crystal & space group & system & functional & remark & result & measured \\
\hline
CBrN & Pmmn & at 1.5 GPa & HSE06+BSE & - & E$_{B}$ of the lowest-lying direct exciton 1.871 eV; lowest bright exciton energy 4.500 eV; real part of the complex refractive index at 589 nm with excitonic effects 1.852 & - \\
La2 Rh2 Sn1 & Immm & - & r²SCAN & - & R at λ = 450 nm 47 %; R at λ = 550 nm 48 %; R at λ = 633 nm 51 %; R at λ = 650 nm 50 % & - \\
Cl4 Cu1 Hg1 Rb1 & P2$_{1}$/m & - & r2SCAN+rVV10 & - & rubidium 4p occupation number per atom 6.0; occupied Rb 4p band centre relative to the VBM -9.75 eV; copper 3d occupation number per atom 9.6; occupied Cu 3d band centre relative to the VBM -1.17 eV; mercury 5d occupation number per atom 10; occupied Hg 5d band centre relative to the VBM -6.17 eV & - \\
SrZrN2 & R-3m & (10-14) surface & the study of adsorption in HSE06+D4 (starting from r2SCAN's structures) & at this coverage & HSE06-D4 E$_{ad}$ of H -0.31 eV & - \\
Ag2 Pb1 Te4 Zn1 & I$\bar{4}$2m & - & r²SCAN & - & minimum optical phonon frequency ω$_{min}$ at the Γ point (imaginary modes negative) 32.23 1/cm & - \\
wurtzite-derived β-copper gallium oxide & - & uniaxial [001] strain of -2.4% & GGA-PBEsol & - & elastic strain energy 2.792 meV per atom; uniaxial stress σ (positive in tension) -3.035 GPa & - \\
Mo15 Se19 & R$\bar{3}$c & - & r²SCAN & - & elastic shear modulus 17 GPa; modulus of elasticity 45 GPa & - \\
Ba5 Ge1 Sb2 & Pnma & - & r2SCAN+rVV10 & - & shortest Ba–Ge distance 3.21 Å; shortest Ba–Sb distance 3.56 Å & - \\
Ni3In2Sn3 & R-3m & - & HISS & - & density of states within about 0.2 eV of the Fermi energy 0.307 states/eV per atom & - \\
magnesium orthosilicate & Fd$\bar{3}$m & -1.2% biaxial strain parallel to (001) & r²SCAN & - & minimum optical phonon frequency ω$_{min}$ at the Γ point (imaginary modes negative) 208.9 1/cm; average high-frequency dielectric constant 2.894; mean long-wavelength refractive index 1.701; birefringence n$_{∥}$ − n$_{⊥}$ relative to the optic axis 0.008 & unstrained Mg2SiO4 (forsterite, Pnma): size of the birefringence = 0.035 (at 589 nm, gamma minus alpha); unstrained Mg2SiO4 (olivine): refractive index = 1.651 (at 589 nm, mean index) \\
Ba2CaB2O6 & R-3m & - & TPSS & - & electron effective mass 0.50 m_0 & - \\
Al1 La1 O6 W1 & P312 & - & HSE & - & calculated smallest valence-to-conduction band gap at the same k-point 4.614 eV & - \\
SrZnO2 & Pnma & (101) surface & band alignment in G0W0 (on r2SCAN's bands) & - & surface G0W0 ionization potential 5.80 eV & - \\
Ba1 O1 Se1 Zn1 & Cmcm & at 300 kelvin & r²SCAN & - & a-axis phonon thermal conductivity κ$_{ph}$ 2.1 W/mK; LTC along the b-axis 1.5 W/mK; lattice thermal conductivity κ$_{l}$ in the c direction 2.9 W/mK & - \\
ScPo & R-3m & (01-15) surface & r²SCAN & - & surface energy γ 0.5 J/m^2 & - \\
La2Rh2B2CN & P4mm & 1 + 1 superlattice & r²SCAN & - & calculated band gap 0.0 eV & - \\
(105)-oriented As4 Ca1 Cu6 surface & I4/mmm & - & r²SCAN & - & work function 4.7 eV & - \\
Hg2 Mg1 S3 & Imm2 & antisite mercury on the magnesium sublattice & r2SCAN+rVV10 with HSE06 band edges & further charges may be stable & (0/+2) level relative to the valence band maximum 0.09 eV; (0/+2) level's depth below the conduction band minimum 1.45 eV & - \\
chalcopyrite CuBSe$_{2}$ & - & ε$_{biax}$ = +1.5% in the (001) plane, all other strains zero & r2SCAN+D3(BJ) & - & minimum optical phonon frequency ω$_{min}$ at the Γ point (imaginary modes negative) 76.46 1/cm; average high-frequency dielectric constant 8.820; mean long-wavelength refractive index 2.970 & - \\
As1 La1 Te1 & Pnma & - & r2SCAN+rVV10 & - & elastic constant C$_{11}$ 105 GPa; elastic constant C$_{12}$ 47.7 GPa; elastic constant C$_{13}$ 41.7 GPa; elastic constant C$_{22}$ 116 GPa; elastic constant C$_{23}$ 34.4 GPa; elastic constant C$_{33}$ 106 GPa & - \\
rosiaite-type calcium metaantimonate & - & interstitial hydrogen atom, at the defect's most favorable μ limit & r2SCAN with HSE06 band edges & further charges may be stable & defect formation enthalpy with the Fermi energy at midgap -0.26 eV & - \\
Cr2 Ga1 Mn3 & P4/mmm & - & r²SCAN & - & free-carrier plasma energy without interband screening 4.12 eV; smallest principal value of unscreened ħω_p 2.62 eV; energy of the lowest plasmon mode 15.16 eV; solar absorptance at zero transmittance 46 %; T$_{vis}$ of a 10 nm film 32 %; bandwidth of hyperbolic dispersion 0.00 eV & - \\
Cs2 F6 Pd1 & Fm$\bar{3}$m & in the unit cell of Fr$_{2}$PdF$_{6}$ & SCAN+rVV10 & - & calculated smallest valence-to-conduction band gap at the same k-point 3.070 eV & - \\
hexagonal niobium diboride & - & boron diffusion via vacancies, path: the easiest & r2SCAN on a learned potential's paths & - & diffusion barrier 1.47 eV & - \\
Ge1 Pt1 Zr2 & P2$_{1}$/m & - & r²SCAN & - & L* (CIELAB colour) 73; colour parameter a* 0.00; b* coordinate in CIELAB colour space 2; chroma (C*$_{ab}$) 2 & - \\
Heusler MgNi2In & Fm-3m & - & r²SCAN & - & reflectance dip wavelength 490 nm; dip reflectance 30 % & - \\
Bi1 Se2 Sn4 Te1 & P2/m & - & r2SCAN+rVV10 & - & average net Bader charge per Bi atom -0.42 e; average net Bader charge per Sn atom 0.70 e; average net Bader charge per Te atom -0.68 e; average net Bader charge per Se atom -0.85 e & - \\
Ca1 Sn2 Te3 & Immm & at 300 kelvin & r2SCAN+rVV10 & - & percentage ratio of third-order to harmonic forces under classical thermal sampling 25; Γ$_{4ph}$ as a percentage of Γ$_{total}$ for heat-carrying phonons 30; coherences' conductivity κ$_{C}$ as a percentage of total lattice thermal conductivity 16 & - \\
Cd1 Cu2 S1 Sn1 Te3 & Cm & - & GW (G0W0@HSE06) & - & calculated band gap 0.6 eV & - \\
Ca1 P2 Sr1 & P$\bar{6}$2m & - & r2SCAN+rVV10 & - & P–P nearest-neighbor distance 2.26 Å; shortest Ca–P distance 2.93 Å; shortest Sr–P distance 3.04 Å & - \\
Mo2 S3 Te1 & C2/m & sheet, 1L & r2SCAN+D3(BJ)-ATM & - & directional harmonic mean hole mass ⟨1/m$_{h}$*⟩⁻¹ 3.436 m_0 & - \\
Ca1 Pd5 Si2 Y1 & P4/mmm & - & r²SCAN & - & free-carrier plasma energy without interband screening 4.21 eV; smallest principal value of unscreened ħω_p 4.14 eV; energy of the lowest plasmon mode 11.68 eV; plasmonic FOM (−Re ε/Im ε) at 633 nm 0.60; solar absorptance at zero transmittance 38 %; T$_{vis}$ of a 10 nm film 32 % & - \\